{"formula": "AlGaAg2O4", "sg": "P-3m1", "case": "temperature: 300", "xc": "Boltzmann equation in PET-MAD, on a structure that the potential relaxed and DFT didn't", "relative coherence contribution to the lattice thermal conductivity at 300 K (BTE, machine-learned potential) [%]": 1.13, "four-phonon scattering fraction for heat-carrying phonons at 300 K (BTE, MLIP) [%]": 9.8, "MLIP-BTE mean free path Λ50 at 50% thermal conductivity accumulation at 300 K [nm]": 51.7, "κL along a at 300 K (MLIP, BTE) [W/mK]": 30.37, "MLIP-based phonon thermal conductivity in the b direction at 300 K from Boltzmann transport theory [W/mK]": 30.37, "κL along c at 300 K (MLIP-BTE) [W/mK]": 27.94}
{"formula": "GdCsO2", "sg": "P63/mmc", "case": "temperature: 300", "xc": "Boltzmann equation in PET-OMat, on a structure that the potential relaxed and DFT didn't", "relative coherence contribution to the lattice thermal conductivity at 300 K (BTE, machine-learned potential) [%]": 5.13, "four-phonon scattering fraction for heat-carrying phonons at 300 K (BTE, MLIP) [%]": 12.9, "MLIP-BTE mean free path Λ50 at 50% thermal conductivity accumulation at 300 K [nm]": 14.4, "κL along a at 300 K (MLIP, BTE) [W/mK]": 4.46, "MLIP-based phonon thermal conductivity in the b direction at 300 K from Boltzmann transport theory [W/mK]": 4.46, "κL along c at 300 K (MLIP-BTE) [W/mK]": 2.59}
{"formula": "calcite-type AlBO3", "sg": "R-3c", "case": "temperature: 300", "xc": "Boltzmann equation in PET-MAD, on a structure that the potential relaxed and DFT didn't", "relative coherence contribution to the lattice thermal conductivity at 300 K (BTE, machine-learned potential) [%]": 1.27, "four-phonon scattering fraction for heat-carrying phonons at 300 K (BTE, MLIP) [%]": 3.5, "MLIP-BTE mean free path Λ50 at 50% thermal conductivity accumulation at 300 K [nm]": 36.5, "κL along a at 300 K (MLIP, BTE) [W/mK]": 41.00, "MLIP-based phonon thermal conductivity in the b direction at 300 K from Boltzmann transport theory [W/mK]": 41.00, "κL along c at 300 K (MLIP-BTE) [W/mK]": 39.81}